Compound	Symmetry	Functional	Remark	Energy of mixing from SrO and SrSe in the Fm-3m structure [meV/atom]
Sr4Se3O	Pm-3m	DFT (LDA)	doubtful: it includes the strain energy of another functional's geometry	238.5